DFT results

| Crystal | Symmetry | Case | Method | Remark | Result |
|---|---|---|---|---|---|
| RhVTa | P4mm, tetragonal | - | DFT-r2SCAN | - | Ta 5d partial density of states at the Fermi level per eV per Ta atom 0.56; V 3d partial density of states at the Fermi level per eV per V atom 0.79; Rh 4d partial density of states at the Fermi level per eV per Rh atom 0.29 |
| Mn3O2F4 | Pmn2_1, orthorhombic | - | r2SCAN+U | - | electron m* (∥ c) 0.82 m₀; electron mass parallel to the b-axis 2.0 m₀; m_e*[100] 2.8 m₀ |
| La2MgNi3As4 | P-4m2 | - | DFT-r2SCAN | - | number of electrons in occupied 5d states per La atom 2.3; number of electrons in occupied 4f states per La atom 0.2; centre of gravity of the occupied La 4f states with respect to the Fermi energy -1.97 eV; number of electrons in occupied 3d states per Ni atom 8.9; centre of gravity of the occupied Ni 3d states with respect to the Fermi energy -2.04 eV; number of electrons in occupied 4s states per As atom 1.6 |
| Ga2NiSc | Cmcm, orthorhombic | (001) surface, 12.8 Å film | DFT-r2SCAN | - | density of electronic states g(E) within roughly 0.2 eV on either side of the Fermi level 0.530 states/eV per atom |
| Sn2Ag4Se5 | R-3m, rhombohedral | (10-11) surface, 3.6 Å film | SCAN+rVV10 | - | density of electronic states g(E) within roughly 0.2 eV on either side of the Fermi level 0.595 states/eV per atom |
| Fe3Sr5F19 | Cc, monoclinic | - | r2SCAN+U | - | formation enthalpy -3.54 eV atom⁻¹ |
| ScAsSe | Pnma, orthorhombic | - | DFT-r2SCAN | - | number of electrons in occupied 3d states per Sc atom 1.8; number of electrons in occupied 4s states per As atom 1.7; centre of gravity of the occupied As 4s states with respect to the top of the valence band -11.05 eV; number of electrons in occupied 4p states per As atom 3.5; centre of gravity of the occupied As 4p states with respect to the top of the valence band -3.67 eV; number of electrons in occupied 4p states per Se atom 4.7 |
| GaCo2V | Pm-3m, cubic | - | PBEsol+DMFT | - | largest lasting magnetic moment of any d shell in the paramagnetic regime 0.460 Bohr magnetons; largest unscreened (instantaneous) d-shell local moment 1.868 Bohr magnetons; quasiparticle mass enhancement factor m*/m_b 1.688 |
| C14H18O10S2 | P-1, triclinic | - | r2SCAN+rVV10 | - | number of electrons in occupied 2p states per C atom 2.6; centre of gravity of the occupied C 2p states with respect to the top of the valence band -4.79 eV; number of electrons in occupied 1s states per H atom 0.6; centre of gravity of the occupied H 1s states with respect to the top of the valence band -5.27 eV; number of electrons in occupied 2p states per O atom 4.7; centre of gravity of the occupied O 2p states with respect to the top of the valence band -3.40 eV |
| Ga2Ag2Mg | R-3m, rhombohedral | - | DFT-r2SCAN | - | bare conduction-electron plasma energy E_p 7.63 eV; smallest eigenvalue of the unscreened plasma frequency tensor 7.02 eV; lowest volume plasmon energy E_p 11.68 eV; −ε_1/ε_2 at 633 nm 0.47; percentage of solar radiation absorbed by an opaque slab 25 %; daylight transmission at 10 nm thickness 14 % |
| tetragonal MgBa2Si2O7 | - | K(Ba) center, in the growth that favours it most | r2SCAN with HSE06 band edges | further charges may be stable | formation energy ΔE_f with the Fermi level at the center of the bandgap -0.20 eV |
| V2Tl4O7 | P-3m1, trigonal | hole transport | r2SCAN+SOC | - | Seebeck coefficient S at T = 900 K and doping concentration 1e+18 cm⁻³ 664 μV K⁻¹; Seebeck coefficient S at T = 900 K and doping concentration 1e+19 cm⁻³ 467 μV K⁻¹; Seebeck coefficient S at T = 900 K and doping concentration 1e+20 cm⁻³ 281 μV K⁻¹; Seebeck coefficient S at T = 900 K and doping concentration 1e+21 cm⁻³ 135 μV K⁻¹ |
| Y5Si2 | Pmc2_1, orthorhombic | - | DFT-r2SCAN | - | volume per atom 27.4 Å3/atom |
| Cu2CdGeSeS3 | Cm | - | r2SCAN shifted to the HSE06 gap | - | n_∞ 2.76; high-frequency dielectric constant 7.64; optical constant n at 589 nm 3.07; long-wavelength birefringence 0.134; birefringence (λ = 589 nm) 0.149; direct absorption edge (α = 1 μm⁻¹) 1.44 eV |
| Ti2La3LiO9 | P2_1/c, monoclinic | - | DFT-HSE06 | - | static dielectric constant ε_0 37.0 |
| Hf3SiO8 | I-42m, tetragonal | - | GW (G0W0 from r2SCAN) | - | computed direct gap E_g^dir 7.16 eV; quasiparticle renormalization factor Z at the VBM 0.79; Z(CBM) 0.83; computed band gap with SOC 6.91 eV; computed minimum vertical band gap in the presence of SOC 7.15 eV |